| crystal | symmetry | system | functional | remark | result |
|---|---|---|---|---|---|
| FePtO4 | Imm2 | - | DFT-LDA | doubtful: it includes the strain energy of another functional's geometry | ΔH_f -1.30 eV/atom |
| Mn6WO12 | R-3 | - | r2SCAN meta-GGA | - | theoretical bandgap 0.73 eV |
| RbBiGeO4 | P21/m | - | r2SCAN meta-GGA | - | energy above the convex hull 25 meV atom⁻¹; crystal binding energy relative to isolated atoms 4.28 eV/atom; crystallographic density D_x 5.41 g/cm3; E_form (SOC) -1.606 eV/atom |
| Rh5AuAl4 | P4/mmm | - | r2SCAN meta-GGA | - | Rh 4d partial density of states at the Fermi level per eV per Rh atom 0.43; Au 5d partial density of states at the Fermi level per eV per Au atom 0.21; Al 3p partial density of states at the Fermi level per eV per Al atom 0.096 |
| Ge9Sn5 | R3m | - | DFT (PBEsol) | - | elastic stiffness constant C33 109.5 GPa; elastic stiffness constant C44 29.60 GPa; Hill-averaged Poisson ratio 0.257; Vickers hardness H_V from an empirical formula 4.862 GPa; polycrystalline longitudinal sound velocity 4.235 km s⁻¹; transverse acoustic velocity v_T in polycrystalline form 2.423 km s⁻¹ |
| V3Mn4Ge | Pmmm | - | r2SCAN meta-GGA | - | rigidity modulus 76.3 GPa; tensile modulus 184 GPa; ν 0.20; crystallographic density D_x 6.72 g/cm3; bulk modulus of elasticity 104 GPa; elastic anisotropy index Aᵁ 0.46 |
| P-4m2 HgCdTe2(112) [zincblende (110)] covered by Pm-3n Nb3Ge(110) | - | - | r2SCAN+rVV10 | - | shortest distance across the interface 2.78 angstrom; interface dipole (ID) -0.85 eV |
| Cs3KCu2As2 | Pm | - | r2SCAN+rVV10 | - | EFG V_zz (K) 0.55 ×10²¹ V/m²; asymmetry parameter η of the K EFG tensor 0.17; K quadrupolar coupling magnitude 0.795 MHz; highest ν_NQR(K) 0.399 MHz; EFG V_zz (Cu) -9.50 ×10²¹ V/m²; asymmetry parameter η of the Cu EFG tensor 0.11 |
| RhNiP | F-43m | - | PET-OMat-S (machine-learned potential) | - | lowest zone-center optical phonon frequency (negative if imaginary) 232.0 cm⁻¹ |
| P-Ti3AlC | - | biaxially strained by -1.2% in the (001) plane | r2SCAN meta-GGA | - | average volume per atom 14.2 A^3/atom |
| Al5As4Sb | Imm2 | - | DFT (PBEsol) | - | ΔH_f -0.35 eV/atom |
| Pd2TaIn | P4/mmm | - | r2SCAN meta-GGA | - | EFG V_zz (Pd) 2.49 ×10²¹ V/m²; asymmetry parameter η of the Pd EFG tensor 0.00; Pd quadrupolar coupling magnitude 39.8 MHz; highest ν_NQR(Pd) 11.9 MHz; EFG V_zz (Ta) 1.67 ×10²¹ V/m²; asymmetry parameter η of the Ta EFG tensor 0.00 |